First-principles data

Within PBEsol+SOC, Ta3W (Immm, #71) is found to have a SC gap of 0.20 meV, a relative spread of the superconducting gap of 45 %, a London penetration length of 36 nm, a coherence length in the superconducting state of 390 nm, a phonon-enhanced Sommerfeld coefficient of 13 mJ/(K² mol of formula units) and a total density of states at EF (spin up + spin down) of 0.93 per eV per atom.
Within r2SCAN, CsRhMo2O8 (C2/m) is found to have a mean atomic volume of 18.4 Å^3/atom.
Within HSE06+SOC, CdSe/Zn0.3125Cd0.5Mg0.1875S0.1875Te0.8125 on CdSe(001) is found to have a conduction band offset ΔEc (positive if lower in the first layer) of 0.835 eV, a valence band offset ΔEv (positive if lower in the second layer) of -0.588 eV, a computed band gap of the first layer of 1.39 eV and a computed band gap of the second layer of 1.63 eV.
Within HSE06+SOC, holes in lanthanum gallium oxide (LaGaO3) (I4/mcm, #140) is found to have a S (900 K, doping 1e+18 cm⁻³) of 870 μV K⁻¹, a S (900 K, doping 1e+19 cm⁻³) of 672 μV K⁻¹, a S (900 K, doping 1e+20 cm⁻³) of 475 μV K⁻¹ and a S (900 K, doping 1e+21 cm⁻³) of 286 μV K⁻¹.
CaYbSbI (R3m) was studied in r2SCAN+rVV10, where its Sb 5p-band center vs. EF (occupied states) equals -2.38 eV, its number of electrons in occupied 5p states per I atom equals 5.4 and its I 5p-band center vs. EF (occupied states) equals -5.50 eV.
Within PET-OMAD-S (machine-learned potential), LaYGaZn (F-43m, #216) is found to have a softest optical mode frequency at q = 0 (negative if unstable) of 114.5 cm⁻¹.
Ni2RuIrAl4 (R-3m, #166) was studied in r2SCAN, where its B0 equals 198 GPa.
Within SCAN, PtNiAl2 (P4/mmm, #123) (remark: doubtful: it includes the strain energy of another functional's geometry) is found to have a formation energy of -0.97 eV/atom.